Simulation summary

At the DFT (r2SCAN) level, BiAu₂Mg (space group P4/mmm) shows an interband ε2 at 3 eV of 15 and an interband ε2 at 5 eV of 4.3.
At the DFT (r2SCAN) level, Al₆Ga₂Mn (space group P-62m) shows a reflectance at a wavelength of 450 nm of 79 %, a reflectance at a wavelength of 550 nm of 75 %, a reflectance at a wavelength of 633 nm of 74 % and a reflectance at a wavelength of 650 nm of 74 %.